{"formula": "Al1 Cu1 Ge1 Se4", "sg": "#82", "case": "temp. 600 K", "xc": "r²SCAN", "κ_L [W/(m·K)]": 3.2, "isotopically pure κ_ph [W/(m·K)]": 3.3, "lattice thermal conductivity including grain-boundary scattering (100 nm grains) [W/(m·K)]": 2.0, "thermal diffusivity due to phonons [mm²/s]": 1.9, "volumetric heat capacity at constant volume [MJ/(m³ K)]": 1.74, "C_v-weighted anharmonic phonon linewidth as % of frequency": 3.7}
{"formula": "F1 O3 V2", "sg": "#63", "case": "temp. 600 K", "xc": "r2SCAN+U", "κ_L [W/(m·K)]": 9.6, "isotopically pure κ_ph [W/(m·K)]": 9.6, "lattice thermal conductivity including grain-boundary scattering (100 nm grains) [W/(m·K)]": 7.6, "thermal diffusivity due to phonons [mm²/s]": 2.7, "volumetric heat capacity at constant volume [MJ/(m³ K)]": 3.52, "C_v-weighted anharmonic phonon linewidth as % of frequency": 2.4}
{"formula": "magnesium beryllium phosphide (MgBe2P2)", "sg": "#164", "case": "temp. 300 K", "xc": "r²SCAN", "κ_L [W/(m·K)]": 13, "isotopically pure κ_ph [W/(m·K)]": 14, "lattice thermal conductivity including grain-boundary scattering (100 nm grains) [W/(m·K)]": 9.9, "thermal diffusivity due to phonons [mm²/s]": 5.8, "volumetric heat capacity at constant volume [MJ/(m³ K)]": 2.32, "C_v-weighted anharmonic phonon linewidth as % of frequency": 1.1}
{"formula": "Al1 H1 Na2 O9 Si3", "sg": "#2", "case": "temp. 300 K", "xc": "r²SCAN", "κ_L [W/(m·K)]": 2.1, "isotopically pure κ_ph [W/(m·K)]": 2.1, "lattice thermal conductivity including grain-boundary scattering (100 nm grains) [W/(m·K)]": 1.9, "thermal diffusivity due to phonons [mm²/s]": 1.0, "volumetric heat capacity at constant volume [MJ/(m³ K)]": 2.09, "C_v-weighted anharmonic phonon linewidth as % of frequency": 3.3}
{"formula": "lanthanum bromide (La2Br5)", "sg": "#11", "case": "temp. 600 K", "xc": "r2SCAN+rVV10", "lattice contribution to the thermal conductivity parallel to a [W/(m·K)]": 0.55, "κ_ph ∥ b [W/(m·K)]": 1.0, "lattice thermal conductivity along [001] [W/(m·K)]": 0.71}
{"formula": "Cu6 Ge1 Nb1 S8", "sg": "#186", "case": "temp. 300 K", "xc": "r²SCAN", "remark": "metallic, and in good metals electrons carry most of the heat; the lattice part leaves out scattering by electrons, so may be too high", "lattice contribution to the thermal conductivity parallel to a [W/(m·K)]": 5.2, "κ_ph ∥ b [W/(m·K)]": 5.2, "lattice thermal conductivity along [001] [W/(m·K)]": 4.0}
{"formula": "strontium lanthanum iridium oxide (Sr2LaIrO6)", "sg": "#148", "case": "temp. 300 K", "xc": "r²SCAN", "κ_L [W/(m·K)]": 1.9, "isotopically pure κ_ph [W/(m·K)]": 1.9, "lattice thermal conductivity including grain-boundary scattering (100 nm grains) [W/(m·K)]": 1.7, "thermal diffusivity due to phonons [mm²/s]": 0.80, "volumetric heat capacity at constant volume [MJ/(m³ K)]": 2.36, "C_v-weighted anharmonic phonon linewidth as % of frequency": 4.9}
{"formula": "rubidium magnesium phosphide (RbMgP)", "sg": "#129", "case": "temp. 600 K", "xc": "r2SCAN+rVV10", "lattice contribution to the thermal conductivity parallel to a [W/(m·K)]": 2.5, "κ_ph ∥ b [W/(m·K)]": 2.5, "lattice thermal conductivity along [001] [W/(m·K)]": 0.81}
{"formula": "gadolinium gold oxide (Gd3AuO6)", "sg": "#2", "case": "temp. 600 K", "xc": "r²SCAN", "κ_L [W/(m·K)]": 3.2, "isotopically pure κ_ph [W/(m·K)]": 3.2, "lattice thermal conductivity including grain-boundary scattering (100 nm grains) [W/(m·K)]": 2.2, "thermal diffusivity due to phonons [mm²/s]": 1.2, "volumetric heat capacity at constant volume [MJ/(m³ K)]": 2.78, "C_v-weighted anharmonic phonon linewidth as % of frequency": 7.3}
{"formula": "ZnIn2Te4", "sg": "I-4", "case": "at 600 K", "xc": "r2SCAN+rVV10", "lattice contribution to the thermal conductivity parallel to a [W/(m·K)]": 1.7, "κ_ph ∥ b [W/(m·K)]": 1.7, "lattice thermal conductivity along [001] [W/(m·K)]": 1.6}
{"formula": "Ba2 Br2 O1", "sg": "#72", "case": "temp. 300 K", "xc": "r2SCAN+rVV10", "lattice contribution to the thermal conductivity parallel to a [W/(m·K)]": 1.0, "κ_ph ∥ b [W/(m·K)]": 0.75, "lattice thermal conductivity along [001] [W/(m·K)]": 1.7}
{"formula": "Ba1 Co1 O1 S1", "sg": "#63", "case": "temp. 600 K", "xc": "r²SCAN", "κ_L [W/(m·K)]": 1.8, "isotopically pure κ_ph [W/(m·K)]": 1.8, "lattice thermal conductivity including grain-boundary scattering (100 nm grains) [W/(m·K)]": 1.4, "thermal diffusivity due to phonons [mm²/s]": 0.84, "volumetric heat capacity at constant volume [MJ/(m³ K)]": 2.10, "C_v-weighted anharmonic phonon linewidth as % of frequency": 6.6}
{"formula": "barium manganese platinum oxide (BaMnPtO6)", "sg": "#149", "case": "temp. 600 K", "xc": "r²SCAN", "κ_L [W/(m·K)]": 2.9, "isotopically pure κ_ph [W/(m·K)]": 2.9, "lattice thermal conductivity including grain-boundary scattering (100 nm grains) [W/(m·K)]": 2.5, "thermal diffusivity due to phonons [mm²/s]": 1.1, "volumetric heat capacity at constant volume [MJ/(m³ K)]": 2.66, "C_v-weighted anharmonic phonon linewidth as % of frequency": 2.7}
{"formula": "K2Be(C2O4)2", "sg": "Pnma", "case": "at 300 K", "xc": "r²SCAN", "lattice contribution to the thermal conductivity parallel to a [W/(m·K)]": 0.80, "κ_ph ∥ b [W/(m·K)]": 0.93, "lattice thermal conductivity along [001] [W/(m·K)]": 1.1}
{"formula": "strontium vanadium oxide (SrVO3)", "sg": "#2", "case": "temp. 600 K", "xc": "r2SCAN+U", "κ_L [W/(m·K)]": 1.6, "isotopically pure κ_ph [W/(m·K)]": 1.6, "lattice thermal conductivity including grain-boundary scattering (100 nm grains) [W/(m·K)]": 1.5, "thermal diffusivity due to phonons [mm²/s]": 0.58, "volumetric heat capacity at constant volume [MJ/(m³ K)]": 2.66, "C_v-weighted anharmonic phonon linewidth as % of frequency": 7.8}
{"formula": "Ga2 H3 O9 P3", "sg": "#176", "case": "temp. 600 K", "xc": "r²SCAN", "lattice contribution to the thermal conductivity parallel to a [W/(m·K)]": 1.0, "κ_ph ∥ b [W/(m·K)]": 1.0, "lattice thermal conductivity along [001] [W/(m·K)]": 2.8}